compound & symmetry & theory & E_hull [meV atom⁻¹] & cohesive energy Ec [eV per atom] & DOS at the Fermi level [per eV per atom] & bare linear specific-heat coefficient γb [mJ/(mol K²)] & mass density [g/cc] & energy of formation including the spin-orbit interaction [eV per atom] \\
\hline
cubic MnCr₂Te₄ & Fd3̄m, cubic & r²SCAN+rVV10 & 0.0 & 3.49 & 0.07 & 1.19 & 5.90 & -0.486 \\
tetragonal CoPt₂ & I4/mmm, tetragonal & r2SCAN & 0.0 & 5.52 & 0.63 & 4.47 & 17.73 & -0.134 \\